Task: estimate the rev-vdW-DF2 result for trigonal Mo2SeTe3 (P3m1).
Answer: unit cell volume (6 atoms) 144.3 Å³ and volume per atom 24.05 Å³

Q: What does SCAN+rVV10 give for rhombohedral Li2TiTeO6 (R3)?
A: The volume of the conventional unit cell (hexagonal axes) is 314.6 Å³ and the number of formula units Z is 3.

Q: What does HISS give for Fe8Co4GaGe3 (P-43m) (remark: doubtful)?
A: The unit cell volume (16 atoms) is 206.3 Å³.

Q: What does r2SCAN give for tetragonal Fe2Co3 (I4/mmm)?
A: The conventional cell volume (10 atoms) is 113.0 Å³.

Q: What does PET-OMAD-S (machine-learned potential) give for Nb3Te (Pm-3n)?
A: The volume of the unit cell (8 atoms) is 143.3 Å³.

Q: What does PBEsol give for tetragonal K2YScTe8 (P422)?
A: The volume of the conventional unit cell is 384.9 Å³ and the number of atoms in the cell is 12.

Q: What does HSE06 give for ZrTi2MoGe2 (P4mm)?
A: The volume of the unit cell (6 atoms) is 98.84 Å³.

Task: estimate the r2SCAN+rVV10 result for Ca2ZrHO2 (P4/nmm).
Answer: unit cell volume (12 atoms) 162.8 Å³

Q: What does r2SCAN+rVV10 give for triclinic Re2Se3S (P-1)?
A: The unit-cell volume is 244.4 Å³ and the number of formula units Z is 2.

Task: estimate the PET-OMat-S (machine-learned potential) result for trigonal NbWIrO9 (P3m1).
Answer: unit cell volume 173.6 Å³ and number of atoms in the cell 12

Q: What does PBEsol give for hexagonal AuCl (aurous chloride) (P63mc)?
A: The cell volume V (4 atoms) is 87.30 Å³.

Task: estimate the HSE06 result for Ti2Zr3WC3 (P3m1).
Answer: unit cell volume (Z = 1) 135.0 Å³

Q: What does r2SCAN-L give for pyrite-type rhodium diselenide (Pa-3)?
A: The unit-cell volume (12 atoms) is 225.8 Å³.

Task: estimate the MS-PBEl result for cubic Ti2RuRh (Fm-3m).
Answer: cell volume V 233.8 Å³ and number of atoms in the cell 16

Q: What does optB88-vdW give for monoclinic Pt2GeSi (P21/m)?
A: The unit cell volume is 132.8 Å³ and the number of formula units Z is 2.

Task: estimate the r2SCAN+D3(BJ)-ATM result for Sr2Pd2Zn3 (C2/m).
Answer: conventional cell volume 300.4 Å³ and number of formula units Z 2

Task: estimate the r2SCAN result for PdScTe (F-43m).
Answer: volume of the conventional unit cell (12 atoms) 264.0 Å³

Task: estimate the r2SCAN result for SrRh3Ge2 (P6/mmm).
Answer: unit cell volume (Z = 1) 105.6 Å³

Task: estimate the PBEsol result for tetragonal Hf2GeSiO8 (I-4).
Answer: cell volume 237.7 Å³ and number of formula units Z 2

Q: What does SevenNet-l3i5 (machine-learned potential) give for tetragonal V2Ir3Mg (P4/mmm)?
A: The unit cell volume is 87.73 Å³, the number of formula units Z is 1 and the volume per atom is 14.62 Å³.

Q: What does PBE give for orthorhombic Ni2InSb (Pmn21)?
A: The unit cell volume is 136.1 Å³ and the number of atoms in the cell is 8.

Task: estimate the r2SCAN result for tetragonal Ba2RuZnN (P4/mmm).
Answer: cell volume V (Z = 1) 126.2 Å³ and volume per atom 25.23 Å³

Q: What does r2SCAN give for monoclinic Al2B2N2SbAs (Cm)?
A: The unit cell volume is 214.3 Å³ and the number of formula units Z is 2.

Task: estimate the PBE result for orthorhombic SiO2 (silicon(IV) oxide) (Fddd).
Answer: unit cell volume (Z = 16) 675.3 Å³